crystal  space group  functional  result
platinum copper boride Pt2Cu5B  Pbam  r2SCAN  Pt 5d partial density of states at the Fermi level per eV per Pt atom 0.30; Cu 3d partial density of states at the Fermi level per eV per Cu atom 0.11; B 2p partial density of states at the Fermi level per eV per B atom 0.32
LaY2Pd2AgIn3  Amm2  r2SCAN  La 5d partial density of states at the Fermi level per eV per La atom 0.81; La 4f partial density of states at the Fermi level per eV per La atom 0.084; Y 4d partial density of states at the Fermi level per eV per Y atom 0.72; Pd 4d partial density of states at the Fermi level per eV per Pd atom 0.13; Ag 4d partial density of states at the Fermi level per eV per Ag atom 0.056; In 5s partial density of states at the Fermi level per eV per In atom 0.034
WCr2Ni9  P4/mmm  r2SCAN  W 5d partial density of states at the Fermi level per eV per W atom 0.99; Cr 3d partial density of states at the Fermi level per eV per Cr atom 1.29; Ni 3d partial density of states at the Fermi level per eV per Ni atom 0.62
lanthanum rhodium selenide La4RhSe3  Cmmm  r2SCAN+rVV10  La 5d partial density of states at the Fermi level per eV per La atom 1.00; La 4f partial density of states at the Fermi level per eV per La atom 0.10; Rh 4d partial density of states at the Fermi level per eV per Rh atom 0.29; Se 4p partial density of states at the Fermi level per eV per Se atom 0.063
Sm2Co15Ga2  R-3m  r2SCAN  Sm 5d partial density of states at the Fermi level per eV per Sm atom 0.35; Co 3d partial density of states at the Fermi level per eV per Co atom 0.65; Ga 4s partial density of states at the Fermi level per eV per Ga atom 0.041; Ga 4p partial density of states at the Fermi level per eV per Ga atom 0.27
BaIn5 intermetallic  Cmmm  r2SCAN  Ba 5d partial density of states at the Fermi level per eV per Ba atom 0.46; In 5s partial density of states at the Fermi level per eV per In atom 0.069; In 5p partial density of states at the Fermi level per eV per In atom 0.32
Ti2SiP3  P-4m2  r2SCAN  Ti 3d partial density of states at the Fermi level per eV per Ti atom 0.46; Si 3p partial density of states at the Fermi level per eV per Si atom 0.096; P 3p partial density of states at the Fermi level per eV per P atom 0.14
praseodymium manganese oxide PrMnO3  Pnma  r2SCAN+U  Pr 5d partial density of states at the Fermi level per eV per Pr atom 0.002; Mn 3d partial density of states at the Fermi level per eV per Mn atom 0.079; O 2p partial density of states at the Fermi level per eV per O atom 0.025
Sr2Zn4Ge3Bi  P-4m2  r2SCAN  Sr 4d partial density of states at the Fermi level per eV per Sr atom 0.099; Zn 3d partial density of states at the Fermi level per eV per Zn atom 0.007; Ge 4s partial density of states at the Fermi level per eV per Ge atom 0.020; Ge 4p partial density of states at the Fermi level per eV per Ge atom 0.27; Bi 6s partial density of states at the Fermi level per eV per Bi atom 0.034; Bi 6p partial density of states at the Fermi level per eV per Bi atom 0.23
YFeB14  Imma  r2SCAN  Y 4d partial density of states at the Fermi level per eV per Y atom 0.32; Fe 3d partial density of states at the Fermi level per eV per Fe atom 0.34; B 2p partial density of states at the Fermi level per eV per B atom 0.045
Sr2Pt3Cu intermetallic  R-3m  r2SCAN  Sr 4d partial density of states at the Fermi level per eV per Sr atom 0.38; Pt 5d partial density of states at the Fermi level per eV per Pt atom 0.34; Cu 3d partial density of states at the Fermi level per eV per Cu atom 0.13
Y2In3  Cmce  r2SCAN  Y 4d partial density of states at the Fermi level per eV per Y atom 1.11; In 5s partial density of states at the Fermi level per eV per In atom 0.037; In 5p partial density of states at the Fermi level per eV per In atom 0.35